{"formula": "GaAl2BN4", "sg": "I-4, #82", "xc": "PET-OMat-S (machine-learned potential)", "unit cell volume [Å³]": 153.3, "number of formula units Z": 2, "volume per atom [Å³]": 9.581}
{"formula": "2H-MoTe2", "sg": "P63/mmc", "xc": "vdW-DF-cx", "volume of the conventional unit cell (6 atoms) [Å³]": 148.0}
{"formula": "ZrTiS6", "sg": "Pm, #6", "xc": "LDA", "unit cell volume [Å³]": 146.8, "number of atoms in the cell": 8}
{"formula": "HfNbN2", "sg": "P4/mmm, #123", "xc": "PBE", "volume of the unit cell (4 atoms) [Å³]": 45.38}
{"formula": "V6Rh7Al16", "sg": "I4/mmm, #139", "xc": "PBE", "unit-cell volume [Å³]": 867.7, "number of formula units Z": 2}
{"formula": "SrBaAgBi", "sg": "F-43m, #216", "xc": "PBEsol", "volume of the unit cell [Å³]": 530.4, "number of atoms in the cell": 16}
{"formula": "tellurium (Te)", "sg": "P3121, #152", "xc": "PBEsol", "unit cell volume (3 atoms) [Å³]": 96.04}
{"formula": "Mo3RuP2", "sg": "Pmc21, #26", "xc": "r²SCAN", "volume of the conventional unit cell [Å³]": 168.2, "number of formula units Z": 2}